| Crystal | Symmetry | Functional | Result |
|---|---|---|---|
| monoclinic Rb5Sn2I3 | C2 | r2SCAN+rVV10 | volume of the conventional unit cell (40 atoms) 1933 Å³ |
| tetragonal BeHgSi2As4 | I-4 | HSE06 | volume of the conventional unit cell (Z = 2) 340.2 Å³ |
| monoclinic Ba3In2As3P | C2 | GGA-PBEsol | volume of the conventional unit cell (Z = 4) 1110 Å³ |
| hexagonal magnesium stannide (Mg2Sn) | P-62m | r²SCAN | volume of the conventional unit cell (9 atoms) 213.2 Å³ |